DFT results

Y2MgIr4Ga3 [P-4m2, #115] | r²SCAN | elastic stiffness C11: 179 GPa | elastic stiffness C12: 95.7 GPa | elastic stiffness C13: 136 GPa | elastic stiffness C33: 184 GPa | elastic stiffness C44: 18.6 GPa | elastic stiffness C66: 49.2 GPa